Sc5Te4 in I4/m; r²SCAN+rVV10; calculated Eg^SOC: 0.00 eV
antiperovskite Lu3AlC; r²SCAN; partial DOS of Lu 5d states at EF per eV and Lu atom: 0.12; partial DOS of Lu 4f states at EF per eV and Lu atom: 0.00; partial DOS of Al 3p states at EF per eV and Al atom: 0.060; partial DOS of C 2p states at EF per eV and C atom: 0.007